Computed values

[hybrid DFT (HSE06)] iron monoboride [Pnma], on the lattice of VB (remark: doubtful): frequency of the lowest Γ-point optical mode (negative values denote imaginary frequencies) = 182.7 cm⁻¹
[DFT (PBEsol)] CaLa2PtO [P4/mmm]: frequency of the lowest Γ-point optical mode (negative values denote imaginary frequencies) = 26.38 cm⁻¹
[DFT (PBEsol)] AgCuCdSiTe4 [I-4], -1% biaxial strain in the (110) plane: frequency of the lowest Γ-point optical mode (negative values denote imaginary frequencies) = 30.23 cm⁻¹
[DFT (PBEsol)] BaScTe2F [P4/mmm]: frequency of the lowest Γ-point optical mode (negative values denote imaginary frequencies) = 43.48 cm⁻¹, c-axis κ_lat at room temperature = 7.767 W m-1 K-1